First-principles data

r²SCAN gives rhombohedral KCo7AlAs24 [R3, No. 146] a cell volume (hexagonal axes, Z = 3) of 1732 Å³ and a volume per atom of 17.50 Å³.
rev-vdW-DF2 gives tetragonal ScZrV2Sb2 [I4mm, No. 107] a unit-cell volume (12 atoms) of 231.8 Å³.
r²SCAN predicts that Rh2As [Fm-3m] has a cell volume V of 184.3 Å³, a number of formula units Z of 4 and a volume per atom of 15.36 Å³.
r²SCAN gives InTi4N5 [P-3m1] a volume of the unit cell of 210.8 Å³ and a number of formula units Z of 2.
r2SCAN+SOC predicts that YPt3B2 [P6/mmm] has a cell volume V of 84.24 Å³ and a number of formula units Z of 1.
TM gives triclinic Sc4Al3GaO12 [P-1, No. 2] a cell volume V of 191.1 Å³ and a number of atoms in the cell of 20.
r2SCAN+rVV10 gives W2Se3S [P63/mmc] a unit cell volume of 481.4 Å³ and a number of formula units Z of 4.
r2SCAN+U predicts that tetragonal LiNi2CrO4 [I4/mmm, No. 139] has a unit cell volume of 141.4 Å³, a number of formula units Z of 2 and a volume per atom of 8.840 Å³.